First-principles data

DFT-r2SCAN gives MgHf2Pd9 (P4/mmm) a nearest neighbours (Hf–Pd) of 2.75 Å, a nearest neighbours (Pd–Pd) of 2.79 Å and a nearest neighbours (Mg–Pd) of 2.81 Å.
DFT-r2SCAN gives Zn3Rh2Ba2 (C2/m) a nearest neighbours (Rh–Zn) of 2.58 Å and a nearest neighbours (Ba–Rh) of 3.08 Å.
r²SCAN+U gives URb2Br4F2 (C2/m) a nearest neighbours (U–F) of 2.08 Å, a nearest neighbours (U–Br) of 2.85 Å and a nearest neighbours (Rb–F) of 3.03 Å.
DFT-r2SCAN predicts that A15 BiNb3 has a nearest neighbours (Nb–Nb) of 2.68 Å and a nearest neighbours (Nb–Bi) of 2.99 Å.